Calculated properties

| Formula | Space group | System | Functional | Calculated energy gap [eV] |
|---|---|---|---|---|
| Ta2WN3 | P-6 | in the Ta2NbN3 lattice | r²SCAN | 0.00 |